Simulation summary

Task: estimate the r2SCAN result for Ga₂Sc₆C (Fm3̄m, No. 225).
Answer: average volume per atom 19.4 Å³ per atom

Task: estimate the r2SCAN result for SnSr₂O₂S₂ (C2/m, No. 12).
Answer: r.m.s. amplitude of vibration of strontium parallel to the a axis at 298 K 0.104 Å, root-mean-square displacement of strontium atoms along b at 298 K 0.089 Å, rms displacement of Sr along c at 298 K 0.095 Å, r.m.s. amplitude of vibration of tin parallel to the a axis at 298 K 0.069 Å, root-mean-square displacement of tin atoms along b at 298 K 0.092 Å and rms displacement of Sn along c at 298 K 0.094 Å

Q: What does r2SCAN give for Au₃Ni₈Zr (R3m, No. 160)?
A: The n(Zr 4d) per atom summed over filled states is 3.2, the EF-referenced center of mass of the occupied Zr 4d partial DOS is -3.05 eV, the n(Ni 3d) per atom summed over filled states is 8.9, the EF-referenced center of mass of the occupied Ni 3d partial DOS is -1.82 eV, the n(Au 5d) per atom summed over filled states is 9.7 and the EF-referenced center of mass of the occupied Au 5d partial DOS is -4.88 eV.

Q: What does r2SCAN give for Zn₆AuPd (C2/m, No. 12)?
A: The stiffness coefficient c44 is 17.9 GPa, the stiffness coefficient c55 is 48.2 GPa, the stiffness coefficient c66 is 52.1 GPa, the stiffness coefficient c15 is -7.1 GPa, the stiffness coefficient c25 is 13.9 GPa and the stiffness coefficient c35 is 22.2 GPa.